InTlAc<sub>2</sub> (Fm-3m) was studied in DFT (r2SCAN), where its density ρ equals 9.19 g/cm³, its energy relative to the most stable decomposition products equals 45 meV/atom, its cohesive energy (E<sub>coh</sub>) equals 3.40 eV/atom and its DOS at the Fermi level equals 0.66 per eV per atom.
Pd6Pt2Al (P42/mnm) was studied in DFT (r2SCAN), where its average imaginary part of the interband relative permittivity (800–2500 nm) equals 49.
Within DFT (r2SCAN), BaNiAl4 (Cmcm) is found to have a density ρ of 4.17 g/cm³, an energy relative to the most stable decomposition products of 177 meV/atom, a cohesive energy (E<sub>coh</sub>) of 3.77 eV/atom and a DOS at the Fermi level of 0.35 per eV per atom.
DyTlSe<sub>2</sub> (R-3m) was studied in r²SCAN+rVV10 (remark: 4f levels left out), where its energy above the convex hull equals 0.0 meV/atom, its density ρ equals 7.68 g/cm³ and its formation energy E<sub>f</sub> calculated with spin–orbit coupling (SOC) equals -1.574 eV/atom. In experiments on it, the density is 7.44 g/cm³ (α-NaFeO2 type, X-ray).
Within rMS-RPBEl, Rb<sub>2</sub>N<sub>3</sub>I (P4/mbm) is found to have a ΔH<sub>f</sub> of -0.5 eV/atom.
Within DFT (r2SCAN), Mg<sub>2</sub>Ge<sub>2</sub>As<sub>3</sub>P (C2) is found to have a wavenumber of the most intense infrared band of 363 1/cm, an integrated molar absorption coefficient of the strongest IR band of 389 km/mol, a total intensity of the IR-active modes of 2236 km/mol and a highest infrared-active longitudinal optical mode frequency of 381 1/cm.
CuIrAl10 (Pmmm) (+6.75% shear strain between [010] and [001]) was studied in DFT-LDA, where its electronic DOS in a window of about ±0.4 eV centered on the Fermi energy equals 0.340 states/eV per atom.
Within DFT (r2SCAN), ZnNb<sub>3</sub>N (Cmcm) is found to have a volume-normalized absorption cross section of a small nanosphere in water (400–700 nm) of 12 μm²/μm³ and a volume-normalized absorption cross section of a small nanosphere in water (700–1350 nm) of 4.3 μm²/μm³.
Within r²SCAN+rVV10, Na<sub>8</sub>As<sub>2</sub>Te (Immm) is found to have a principal EFG component V<sub>zz</sub> at the As site of -3.71 ×10²¹ V/m², an asymmetry parameter η of the As EFG tensor of 0.40, a magnitude of e²qQ/h at the As site of 27.9 MHz, a highest pure quadrupole resonance frequency of arsenic of 14.3 MHz, a principal EFG component V<sub>zz</sub> at the Te site of 5.84 ×10²¹ V/m² and an asymmetry parameter η of the Te EFG tensor of 0.05.
Within DFT (r2SCAN), Al<sub>3</sub>LiCs<sub>2</sub>F<sub>12</sub> (R-3m) (for T = 300 K) is found to have an upper cut-off frequency enclosing 50% of the integrated spectral thermal conductivity κ(ω) of 129 1/cm and an upper cut-off frequency enclosing 90% of the integrated spectral thermal conductivity κ(ω) of 528 1/cm.
K<sub>3</sub>CsSSe (R3m) was studied in PET-OMAD-S (machine-learned potential), where its atomic volume equals 38 Å^3/atom.
A Pt-for-Fe substitution in L12 GaFe<sub>3</sub> (8.33% Pt substitution) was studied in DFT (PBEsol), where its electronic DOS in a window of about ±0.4 eV centered on the Fermi energy equals 0.674 states/eV per atom, its degree of spin polarisation around E<sub>F</sub> equals -36.35 %, its total magnetization of the cell equals 25.96 μB and its largest on-site spin moment equals 2.440 μB.
Nb<sub>3</sub>AgO<sub>8</sub> (011) (Ibam) (O termination above O and 2 O) was studied in DFT (r2SCAN), where its surface energy σ equals 0.9 J/m2.
Within hybrid DFT (HSE06), the (11-20) surface of PtAg2Cu3 (R3m) (4.1 Å film) is found to have an electronic DOS in a window of about ±0.2 eV centered on the Fermi energy of 0.350 states/eV per atom.
Sc2AsSe (R-3m) was studied in DFT (r2SCAN), where its principal EFG component V<sub>zz</sub> at the Sc site equals 0.18 ×10²¹ V/m², its asymmetry parameter η of the Sc EFG tensor equals 0.00, its magnitude of e²qQ/h at the Sc site equals 0.984 MHz, its highest pure quadrupole resonance frequency of scandium equals 0.211 MHz, its principal EFG component V<sub>zz</sub> at the As site equals 0.38 ×10²¹ V/m² and its asymmetry parameter η of the As EFG tensor equals 0.00.
Within DFT (r2SCAN), CoLu<sub>4</sub>Ge<sub>8</sub> (Pmm2) is found to have a total magnetic moment per atom of 0.0 μ_B/atom.
Within DFT (PBEsol), AuGeBi (P3m1) is found to have an atomic volume of 23 Å^3/atom.
Within r²SCAN+U+rVV10, Co<sub>2</sub>BaCl<sub>6</sub> (C2/c) is found to have a Ba 5p orbital occupancy per atom of 6.0, a Ba 5p-band center vs. VBM (occupied states) of -10.95 eV, a Co 3d orbital occupancy per atom of 7.2, a Co 3d-band center vs. VBM (occupied states) of -2.98 eV, a Cl 3p orbital occupancy per atom of 5.7 and a Cl 3p-band center vs. VBM (occupied states) of -1.86 eV.
AlSc<sub>5</sub>Mg<sub>4</sub> (110) (P4/mmm) (7.4 Å thick) was studied in HISS, where its E<sub>vac</sub> − E<sub>F</sub> equals 3.9 eV.
Within r²SCAN+rVV10 with HSE06 band edges, a N-for-O substitution in molybdic oxide-II (P2<sub>1</sub>/m) (site multiplicity 2, Wyckoff letter e, coordinates 0.23 0.25 0.45) (remark: further charges may be stable) is found to have a charge-state transition level (+3/+1) referenced to the VBM of 1.67 eV, a charge-state transition level (+3/+1) under the CBM of 1.62 eV, a charge-state transition level (+1/-1) referenced to the VBM of 2.08 eV and a charge-state transition level (+1/-1) under the CBM of 1.21 eV.
Within DFT (r2SCAN), Co2MnGe (P4/mmm) is found to have a volume-normalized absorption cross section of a small nanosphere in water (400–700 nm) of 9.4 μm²/μm³ and a volume-normalized absorption cross section of a small nanosphere in water (700–1350 nm) of 5.0 μm²/μm³.
Within DFT (r2SCAN), ZnSc<sub>2</sub>B<sub>2</sub> (Cmmm) is found to have an imaginary part of the interband dielectric function at 3 eV of 12 and an imaginary part of the interband dielectric function at 5 eV of 8.3.
Within DFT (r2SCAN), ErCl<sub>3</sub>O<sub>12</sub> (P6<sub>3</sub>/m) is found to have a ΔH<sub>f</sub> of -0.6 eV/atom.
Cd<sub>4</sub>CoPo<sub>5</sub> (I-4) was studied in DFT (r2SCAN), where its average spin moment per Co atom including induced moments equals 2.91 μB.